Calculations on Cr$_{3}$Mo$_{3}$CN$_{5}$ [P3m1, no. 156] with DFT-PBE yield a volume of the unit cell of 115.4 Å³ and a number of atoms in the cell of 12.
Calculations on Pd2InBi [P4/mmm] with DFT-r2SCAN yield a volume of the unit cell (4 atoms) of 78.08 Å³ and a volume per atom of 19.52 Å³.
Calculations on Na$_{2}$HfO$_{3}$ [C2/c, no. 15] with DFT-r2SCAN yield a volume of the unit cell (48 atoms) of 587.0 Å³ and a volume per atom of 12.23 Å³.
Calculations on PtSSe [Cm, no. 8] with DFT (LDA) yield a volume of the unit cell of 338.6 Å³ and a number of atoms in the cell of 18.
With r2SCAN+rVV10, we obtain for GeSi$_{2}$H [P$\bar{3}$m1, no. 164] a volume of the unit cell (Z = 2) of 148.2 Å³.
Calculations on Pd$_{4}$SnSb [Pnma, no. 62] with DFT-r2SCAN yield a volume of the unit cell (24 atoms) of 411.8 Å³ and a volume per atom of 17.16 Å³.
Calculations on Co$_{5}$AlIn$_{2}$ [I4/mmm, no. 139] with DFT-r2SCAN yield a volume of the unit cell (Z = 2) of 212.1 Å³.
With DFT-r2SCAN, we obtain for L10 PdFe [P4/mmm, no. 123] a volume of the unit cell of 27.42 Å³ and a number of atoms in the cell of 2.
With DFT-HSE06, we obtain for rutile ZnF$_{2}$ a volume of the unit cell of 70.62 Å³, a number of atoms in the cell of 6 and a volume per atom of 11.77 Å³.
With r2SCAN+D3(BJ), we obtain for Hf$_{3}$SSe$_{4}$Te [P3m1, no. 156] a volume of the unit cell of 230.3 Å³, a number of atoms in the cell of 9 and a volume per atom of 25.59 Å³.
With DFT-PBEsol, we obtain for HfGeTe [P4/nmm, no. 129] a volume of the unit cell (Z = 2) of 124.4 Å³.
With DFT-PBEsol, we obtain for Sc$_{2}$CS [R$\bar{3}$m, no. 166] a volume of the unit cell (hexagonal axes) of 177.6 Å³, a number of atoms in the cell of 12 and a volume per atom of 14.80 Å³.
Calculations on Sc$_{6}$TaSbO$_{2}$ [Fm$\bar{3}$m, no. 225] with HSE12s yield a volume of the unit cell of 698.5 Å³ and a number of atoms in the cell of 40.
Calculations on CdBi$_{2}$ [C2/m, no. 12] with r2SCAN+rVV10 yield a volume of the unit cell of 357.2 Å³ and a number of formula units Z of 4.
With DFT-r2SCAN, we obtain for cubic PrAg2Zn [Fm-3m, No. 225] a volume of the unit cell of 340.6 Å³, a number of formula units Z of 4 and a volume per atom of 21.29 Å³.
With rev-vdW-DF2, we obtain for WPBr [P$\bar{6}$m2, no. 187] a volume of the unit cell of 110.5 Å³ and a number of atoms in the cell of 6.
With DFT-PBEsol, we obtain for FeZnTe2 [R3m] (remark: not the ground state) a volume of the unit cell (hexagonal axes) of 321.2 Å³ and a number of atoms in the cell of 12.
With DFT-r2SCAN, we obtain for CaOsH$_{8}$ [P422, no. 89] a volume of the unit cell of 89.10 Å³ and a number of atoms in the cell of 10.
Calculations on CuNCO [Cmcm] with r2SCAN+D3(BJ) (remark: doubtful: two programs disagree under rVV10) yield a volume of the unit cell (Z = 4) of 201.8 Å³ and a volume per atom of 12.61 Å³.
With MACE-MPA-0 (machine-learned potential), we obtain for LiYNCl [R3m, no. 160] a volume of the unit cell (hexagonal axes) of 199.8 Å³ and a number of atoms in the cell of 12.
Calculations on TlAlF$_{4}$ [P4/mbm, no. 127] with r2SCAN+rVV10 yield a volume of the unit cell of 161.3 Å³, a number of formula units Z of 2 and a volume per atom of 13.44 Å³.
Calculations on Hf$_{3}$Ti$_{3}$Cr$_{2}$N$_{8}$ [Immm, no. 71] with DFT-r2SCAN yield a volume of the unit cell of 329.7 Å³, a number of formula units Z of 2 and a volume per atom of 10.30 Å³.
With PET-MAD-S 1.6 (machine-learned potential), we obtain for GaBF4 [I-42m] a volume of the unit cell (Z = 2) of 176.5 Å³.
With DFT-PBEsol, we obtain for NiCu [Pm-3m] a volume of the unit cell (2 atoms) of 21.69 Å³.